Simulation summary

According to r2SCAN, CoMoRuSi3 [Pmm2] has a volume of the unit cell of 87.17 Å³ and a number of atoms in the cell of 6.

According to PET-OMat-S (machine-learned potential), AlInN2 [R3m] has a volume of the unit cell (hexagonal axes) of 318.5 Å³ and a number of formula units Z of 6.

According to HSE06, Ba3Pb2Sn2Zn2 [Cm] has a volume of the unit cell of 610.7 Å³ and a number of formula units Z of 2.

According to r²SCAN+U, Ca2MoNiO6 [R3] has a volume of the unit cell (hexagonal axes, 30 atoms) of 373.5 Å³.

According to PBEsol, hcp Rh has a volume of the unit cell (2 atoms) of 27.35 Å³.

At the PBEsol+D3(BJ) level, LaCu2Al [R-3m] shows a volume of the unit cell (hexagonal axes, 12 atoms) of 218.5 Å³.

According to PET-MAD-S 1.6 (machine-learned potential), SnSiGe2 [P3m1] has a volume of the unit cell of 100.3 Å³ and a number of formula units Z of 1.

At the HSE06 level, Ta2WAl [P4/mmm] shows a volume of the unit cell (Z = 1) of 66.79 Å³.

At the HSE06 level, NiTa [P21/m] shows a volume of the unit cell (4 atoms) of 56.25 Å³.

At the r²SCAN+D3(BJ) level, S2SeTeZr2 [Cm] shows a volume of the unit cell of 617.1 Å³ and a number of formula units Z of 4.

According to r²SCAN+SOC, NiCuIn4 [P4/mmm] has a volume of the unit cell (Z = 1) of 120.3 Å³.

At the optB88-vdW level, CdCsLuS3 [Cmcm] shows a volume of the unit cell of 669.1 Å³ and a number of atoms in the cell of 24.

At the HSE06+D3 level, C6H12Bi2O8 [P-1] shows a volume of the unit cell of 334.9 Å³, a number of formula units Z of 1 and a volume per atom of 11.96 Å³.

At the PET-MAD-S 1.6 (machine-learned potential) level, GeLi2MgS4 [I-4] shows a volume of the unit cell of 334.7 Å³, a number of formula units Z of 2 and a volume per atom of 20.92 Å³.

According to PBE, HfZrO4 [Pmmn] has a volume of the unit cell of 136.6 Å³ and a number of atoms in the cell of 12.

At the r2SCAN level, Ba3SrSn2O8 [Amm2] shows a volume of the unit cell of 450.7 Å³ and a number of formula units Z of 2.

According to r²SCAN+rVV10, In2SeTe2 [Cc] has a volume of the unit cell of 679.0 Å³ and a number of formula units Z of 4.

According to PET-MAD-S 1.6 (machine-learned potential), B2Mo [P63/mmc] has a volume of the unit cell of 109.7 Å³, a number of formula units Z of 4 and a volume per atom of 9.143 Å³.

At the MACE-MPA-0 (machine-learned potential) level, Ca3CePd4 [P4/mmm] shows a volume of the unit cell of 178.9 Å³ and a number of formula units Z of 1.

At the rev-vdW-DF2 level, NbSb2Sn2Zr [P4mm] shows a volume of the unit cell (Z = 1) of 137.2 Å³.

At the PBEsol level, AuCu3-type Pt3Y shows a volume of the unit cell (Z = 1) of 67.05 Å³ and a volume per atom of 16.76 Å³.

According to PBE+D3, CaF4Hg [Cmmm] has a volume of the unit cell (12 atoms) of 202.6 Å³.

At the r2SCAN level, Cd5Hg6Se4Te8Zn [Fmm2] shows a volume of the unit cell (96 atoms) of 3130 Å³.

At the PBEsol level, SSc3Se [P2/m] shows a volume of the unit cell of 199.9 Å³ and a number of formula units Z of 2.

According to r2SCAN, LiO5SiTa [P21/c] has a volume of the unit cell of 382.1 Å³ and a number of formula units Z of 4.

At the OFR2 level, CaHfO6Pb2 [F-43m] shows a volume of the unit cell of 569.1 Å³, a number of atoms in the cell of 40 and a volume per atom of 14.23 Å³.

At the HSE06 level, GeO4Ti [I41/a] shows a volume of the unit cell (24 atoms) of 225.1 Å³.

According to PBEsol, AlCu4GaS6 [Cm] has a volume of the unit cell of 426.4 Å³, a number of formula units Z of 2 and a volume per atom of 17.77 Å³.

According to PET-MAD-S 1.6 (machine-learned potential), Lu6AuIn [Pm-3] has a volume of the unit cell of 198.0 Å³ and a number of formula units Z of 1.

According to r2SCAN, AgCa8Mg2 [C2/m] has a volume of the unit cell of 779.9 Å³ and a number of atoms in the cell of 22.

According to r²SCAN+U, LTT Nd2NiO4 has a volume of the unit cell (Z = 4) of 368.5 Å³.

According to r2SCAN, Cu17Y2 [R-3m] has a volume of the unit cell (hexagonal axes) of 764.4 Å³ and a number of formula units Z of 3.